When KNa2CoO4 (I-42m) is calculated with r2SCAN+U, the Vzz(K) is 1.12 ×10²¹ V/m², the electric field gradient asymmetry η at the potassium nucleus is 0.00, the magnitude of the K quadrupole coupling constant is 1.64 MHz, the frequency of the uppermost K NQR line is 0.819 MHz, the Vzz(Na) is 1.60 ×10²¹ V/m² and the electric field gradient asymmetry η at the sodium nucleus is 0.00.
We ran r2SCAN+rVV10 on Ag3SbSe2S2 (C2) and found that its Vzz(Sb) is -2.55 ×10²¹ V/m², its electric field gradient asymmetry η at the antimony nucleus is 0.41, its magnitude of the Sb quadrupole coupling constant is 33.4 MHz, its frequency of the uppermost Sb NQR line is 9.73 MHz, its Vzz(Se) is 39.0 ×10²¹ V/m² and its electric field gradient asymmetry η at the selenium nucleus is 0.37.
We ran r2SCAN on HfTiSi2As2 (P4mm) and found that its Vzz(Hf) is 4.69 ×10²¹ V/m², its electric field gradient asymmetry η at the hafnium nucleus is 0.00, its magnitude of the Hf quadrupole coupling constant is 382 MHz, its frequency of the uppermost Hf NQR line is 81.9 MHz, its Vzz(Ti) is -0.88 ×10²¹ V/m² and its electric field gradient asymmetry η at the titanium nucleus is 0.00.
When Y2PtAl3 (R-3m) is calculated with r2SCAN, the Vzz(Y) is 2.68 ×10²¹ V/m², the electric field gradient asymmetry η at the yttrium nucleus is 0.00, the Vzz(Al) is 1.21 ×10²¹ V/m², the electric field gradient asymmetry η at the aluminum nucleus is 0.50, the magnitude of the Al quadrupole coupling constant is 4.29 MHz and the frequency of the uppermost Al NQR line is 1.23 MHz.
When Ba8RhPdAu2 (P2/m) is calculated with r2SCAN, the Vzz(Rh) is -2.31 ×10²¹ V/m², the electric field gradient asymmetry η at the rhodium nucleus is 0.02, the Vzz(Pd) is -3.81 ×10²¹ V/m², the electric field gradient asymmetry η at the palladium nucleus is 0.31, the magnitude of the Pd quadrupole coupling constant is 60.8 MHz and the frequency of the uppermost Pd NQR line is 17.9 MHz.
We ran r2SCAN+rVV10 on Na3Sr3Bi2Sb (P-62m) and found that its Vzz(Na) is 0.35 ×10²¹ V/m², its electric field gradient asymmetry η at the sodium nucleus is 0.96, its magnitude of the Na quadrupole coupling constant is 0.870 MHz, its frequency of the uppermost Na NQR line is 0.498 MHz, its Vzz(Sr) is 3.97 ×10²¹ V/m² and its electric field gradient asymmetry η at the strontium nucleus is 0.12.
We ran r2SCAN on Na2SeO4 (Fddd) and found that its Vzz(O) is 16.9 ×10²¹ V/m², its electric field gradient asymmetry η at the oxygen nucleus is 0.11, its magnitude of the O quadrupole coupling constant is 10.5 MHz and its frequency of the uppermost O NQR line is 3.14 MHz.
When Cs2LiBiBr6 (Fm-3m) is calculated with r2SCAN+rVV10, the Vzz(Cs) is 0.00 ×10²¹ V/m², the Vzz(Li) is 0.00 ×10²¹ V/m², the Vzz(Bi) is 0.00 ×10²¹ V/m², the Vzz(Br) is 22.8 ×10²¹ V/m², the electric field gradient asymmetry η at the bromine nucleus is 0.00 and the magnitude of the Br quadrupole coupling constant is 170 MHz.
When Y2MgRhO6 (P2_1/c) is calculated with r2SCAN, the Vzz(Rh) is -17.7 ×10²¹ V/m² and the electric field gradient asymmetry η at the rhodium nucleus is 0.13.
When Y2PdAu (P21/m) is calculated with r2SCAN, the Vzz(Pd) is -6.41 ×10²¹ V/m², the electric field gradient asymmetry η at the palladium nucleus is 0.30, the magnitude of the Pd quadrupole coupling constant is 102 MHz and the frequency of the uppermost Pd NQR line is 30.2 MHz.
We ran r2SCAN on Ba2Ag6Zn3 (P-62m) and found that its Vzz(Ba) is 2.55 ×10²¹ V/m², its electric field gradient asymmetry η at the barium nucleus is 0.00, its magnitude of the Ba quadrupole coupling constant is 14.5 MHz, its frequency of the uppermost Ba NQR line is 7.27 MHz, its Vzz(Zn) is 3.68 ×10²¹ V/m² and its electric field gradient asymmetry η at the zinc nucleus is 0.77.
We ran r2SCAN on RhAsO4 (I4_1md) and found that its Vzz(Rh) is 7.09 ×10²¹ V/m², its electric field gradient asymmetry η at the rhodium nucleus is 0.51, its Vzz(As) is 10.6 ×10²¹ V/m², its electric field gradient asymmetry η at the arsenic nucleus is 0.30, its magnitude of the As quadrupole coupling constant is 79.4 MHz and its frequency of the uppermost As NQR line is 40.3 MHz.
We ran r2SCAN+U on MnSnWO6 (P-31c) and found that its Vzz(Mn) is 1.05 ×10²¹ V/m², its electric field gradient asymmetry η at the manganese nucleus is 0.00, its magnitude of the Mn quadrupole coupling constant is 8.35 MHz, its frequency of the uppermost Mn NQR line is 2.50 MHz, its Vzz(Sn) is 4.34 ×10²¹ V/m² and its electric field gradient asymmetry η at the tin nucleus is 0.00.
When CsSbSe2 (P2_1/c) is calculated with r2SCAN+rVV10, the Vzz(Cs) is 4.34 ×10²¹ V/m², the electric field gradient asymmetry η at the cesium nucleus is 0.12, the magnitude of the Cs quadrupole coupling constant is 0.360 MHz, the frequency of the uppermost Cs NQR line is 0.077 MHz, the Vzz(Sb) is -22.8 ×10²¹ V/m² and the electric field gradient asymmetry η at the antimony nucleus is 0.73.
When BaCoSi2 (R-3m) is calculated with r2SCAN, the Vzz(Ba) is -11.9 ×10²¹ V/m², the electric field gradient asymmetry η at the barium nucleus is 0.00, the magnitude of the Ba quadrupole coupling constant is 68.0 MHz, the frequency of the uppermost Ba NQR line is 34.0 MHz, the Vzz(Co) is 4.41 ×10²¹ V/m² and the electric field gradient asymmetry η at the cobalt nucleus is 0.00.
We ran r2SCAN on Hf2FeRh (P4/mmm) and found that its Vzz(Rh) is 4.37 ×10²¹ V/m² and its electric field gradient asymmetry η at the rhodium nucleus is 0.00.
When Cr3CoRh4 (I4/mmm) is calculated with r2SCAN, the Vzz(Co) is 1.30 ×10²¹ V/m², the electric field gradient asymmetry η at the cobalt nucleus is 0.00, the magnitude of the Co quadrupole coupling constant is 13.2 MHz, the frequency of the uppermost Co NQR line is 2.83 MHz, the Vzz(Rh) is 2.21 ×10²¹ V/m² and the electric field gradient asymmetry η at the rhodium nucleus is 0.79.
We ran r2SCAN+rVV10 on In2Bi (Immm) and found that its Vzz(In) is 2.15 ×10²¹ V/m², its electric field gradient asymmetry η at the indium nucleus is 0.21, its magnitude of the In quadrupole coupling constant is 40.0 MHz, its frequency of the uppermost In NQR line is 6.65 MHz, its Vzz(Bi) is 24.7 ×10²¹ V/m² and its electric field gradient asymmetry η at the bismuth nucleus is 0.92.
We ran r2SCAN+rVV10 on C5H8CuO5 (P21/c) and found that its Vzz(Cu) is -14.4 ×10²¹ V/m², its electric field gradient asymmetry η at the copper nucleus is 0.47, its magnitude of the Cu quadrupole coupling constant is 76.6 MHz and its frequency of the uppermost Cu NQR line is 39.7 MHz.
When CuNi2IrO6 (P1) is calculated with r2SCAN+U, the Vzz(Cu) is -20.8 ×10²¹ V/m², the electric field gradient asymmetry η at the copper nucleus is 0.24, the magnitude of the Cu quadrupole coupling constant is 111 MHz and the frequency of the uppermost Cu NQR line is 55.9 MHz.
When La2PtCuSn4 (Amm2) is calculated with r2SCAN, the Vzz(Cu) is 0.85 ×10²¹ V/m², the magnitude of the Cu quadrupole coupling constant is 4.54 MHz and the frequency of the uppermost Cu NQR line is 2.27 MHz.
When NaWSbO6 (Imma) is calculated with r2SCAN, the Vzz(Sb) is 2.60 ×10²¹ V/m², the electric field gradient asymmetry η at the antimony nucleus is 0.26, the magnitude of the Sb quadrupole coupling constant is 34.2 MHz and the frequency of the uppermost Sb NQR line is 10.1 MHz.
We ran r2SCAN on SrMg6In2 (P4/mmm) and found that its Vzz(Sr) is 1.89 ×10²¹ V/m², its electric field gradient asymmetry η at the strontium nucleus is 0.00, its magnitude of the Sr quadrupole coupling constant is 13.9 MHz, its frequency of the uppermost Sr NQR line is 2.32 MHz, its Vzz(In) is 4.98 ×10²¹ V/m² and its electric field gradient asymmetry η at the indium nucleus is 0.00.
We ran r2SCAN on YCu4In (F-43m) and found that its Vzz(Y) is 0.00 ×10²¹ V/m², its Vzz(Cu) is -5.51 ×10²¹ V/m², its electric field gradient asymmetry η at the copper nucleus is 0.00, its magnitude of the Cu quadrupole coupling constant is 29.3 MHz, its frequency of the uppermost Cu NQR line is 14.7 MHz and its Vzz(In) is 0.00 ×10²¹ V/m².
We ran r2SCAN+U on MgFeAlO4 (P4_122) and found that its Vzz(Al) is 0.22 ×10²¹ V/m², its electric field gradient asymmetry η at the aluminum nucleus is 0.16, its magnitude of the Al quadrupole coupling constant is 0.763 MHz and its frequency of the uppermost Al NQR line is 0.228 MHz.
We ran r2SCAN on YbAgF4 (I4/mcm) and found that its Vzz(Ag) is 9.45 ×10²¹ V/m², its electric field gradient asymmetry η at the silver nucleus is 0.54, its Vzz(F) is -3.89 ×10²¹ V/m² and its electric field gradient asymmetry η at the fluorine nucleus is 0.04.
When KGdTe4 (P4/nbm) is calculated with r2SCAN+rVV10, the Vzz(K) is -0.35 ×10²¹ V/m², the electric field gradient asymmetry η at the potassium nucleus is 0.01, the magnitude of the K quadrupole coupling constant is 0.517 MHz, the frequency of the uppermost K NQR line is 0.258 MHz, the Vzz(Gd) is 3.29 ×10²¹ V/m² and the electric field gradient asymmetry η at the gadolinium nucleus is 0.00.
When CsNa2Cu3P2 (R-3m) is calculated with r2SCAN, the Vzz(P) is -0.021 ×10²¹ V/m² and the electric field gradient asymmetry η at the phosphorus nucleus is 0.00.
We ran r2SCAN on LaScPd2Sn2 (P-3m1) and found that its Vzz(Sn) is 11.2 ×10²¹ V/m² and its electric field gradient asymmetry η at the tin nucleus is 0.00.
When Mg3WO6 (R-3) is calculated with r2SCAN, the Vzz(Mg) is 1.38 ×10²¹ V/m², the electric field gradient asymmetry η at the magnesium nucleus is 0.77, the magnitude of the Mg quadrupole coupling constant is 6.65 MHz and the frequency of the uppermost Mg NQR line is 1.83 MHz.
When Ni15GaAl4 (P4/mmm) is calculated with r2SCAN, the Vzz(Ga) is 0.28 ×10²¹ V/m², the electric field gradient asymmetry η at the gallium nucleus is 0.00, the magnitude of the Ga quadrupole coupling constant is 1.17 MHz and the frequency of the uppermost Ga NQR line is 0.585 MHz.
We ran r2SCAN on LiLaSbH (P4/nmm) and found that its Vzz(Li) is -0.037 ×10²¹ V/m², its electric field gradient asymmetry η at the lithium nucleus is 0.00, its magnitude of the Li quadrupole coupling constant is 0.036 MHz, its frequency of the uppermost Li NQR line is 0.018 MHz, its Vzz(La) is 7.72 ×10²¹ V/m² and its electric field gradient asymmetry η at the lanthanum nucleus is 0.00.